| Crystal | Symmetry | Theory | Result |
|---|---|---|---|
| Ge3Sn3S4Se2 | P3m1 | PET-OMat-S (machine-learned potential) | cell volume (Z = 1) 289.6 Å³; volume per atom 24.13 Å³ |
| Ca₄MgAl₂Si₃O₁₄ | P1 | DFT (r2SCAN) | cell volume 302.4 Å³; number of formula units Z 1 |
| ZrSnS₂Se₂ | C2/m | HSE06+D3 | cell volume 303.3 Å³; number of atoms in the cell 12 |
| SbSe2 | Cmc21 | r2SCAN+rVV10 | cell volume (24 atoms) 662.2 Å³ |
| layered Li₂MnO₃ | C2/m | hybrid DFT (HSE06) | cell volume (Z = 4) 195.8 Å³ |
| intermetallic LaPt | P6₃/mmc | PET-OMat-S (machine-learned potential) | cell volume (Z = 2) 108.0 Å³; volume per atom 27.00 Å³ |
| CaHgO2 | P63/mmc | DFT (r2SCAN) | cell volume 139.7 Å³; number of formula units Z 2; volume per atom 17.46 Å³ |
| niobium molybdenum tin carbide (Nb₄Mo₂Sn₃C₃) | C2/c | DFT (r2SCAN) | cell volume 743.5 Å³; number of atoms in the cell 48 |
| sodium nickel iron oxide (Na₂NiFeO₄) | P-1 | r2SCAN+U | cell volume (8 atoms) 81.84 Å³ |
| Zr₄CN₃ | Pm-3m | DFT (PBE) | cell volume (Z = 1) 99.42 Å³ |
| Zr₂Cu₄SiGe₃ | Amm2 | DFT (r2SCAN) | cell volume 302.3 Å³; number of formula units Z 2 |
| intermetallic Ru₂CuAl₆ | Immm | DFT (r2SCAN) | cell volume (Z = 2) 296.1 Å³ |
| Cs₂(NH₃)H₂ | Cm | DFT (r2SCAN) | cell volume 332.8 Å³; number of formula units Z 2 |
| PAsTe3 | P21/m | DFT (PBEsol) | cell volume 272.5 Å³; number of formula units Z 2 |
| KGeSb | P3m1 | PBE0 | cell volume (Z = 1) 96.43 Å³ |
| wurtzite CdS | - | PET-MAD-S 1.6 (machine-learned potential) | cell volume 101.4 Å³; number of atoms in the cell 4; volume per atom 25.35 Å³ |
| CoPd3 | R-3m | DFT-LDA | cell volume (hexagonal axes) 159.7 Å³; number of formula units Z 3; volume per atom 13.31 Å³ |
| cobalt iron oxide (CoFe₂O₄) | Imma | r2SCAN+rVV10 | cell volume 285.3 Å³; number of formula units Z 4; volume per atom 10.19 Å³ |
| Y₂Be₂SiO₇ | P2₁ | DFT (r2SCAN) | cell volume 256.1 Å³; number of formula units Z 2 |
| alpha-Nb₂C | Pnma | vdW-DF-cx | cell volume 166.4 Å³; number of formula units Z 4 |
| V5WRu4 | P4/mmm | PET-MAD-S 1.6 (machine-learned potential) | cell volume 136.3 Å³; number of formula units Z 1 |
| intermetallic Nb₂Mo₄CuPt | Pmmm | DFT (r2SCAN) | cell volume 125.1 Å³; number of atoms in the cell 8 |
| Li2BaCaAs2 | P-3m1 | AM05 | cell volume 138.8 Å³; number of atoms in the cell 6; volume per atom 23.14 Å³ |
| intermetallic Ir₂PtPd | P4/mmm | hybrid DFT (HSE06) | cell volume (Z = 1) 57.72 Å³; volume per atom 14.43 Å³ |